Simulation summary

Calculations on CaLaNi<sub>6</sub>Pt<sub>2</sub>B<sub>2</sub> in P6/mmm with r2SCAN yield a permittivity at 633 nm (ε1) of 2.1 and a permittivity at 633 nm (ε2) of 20.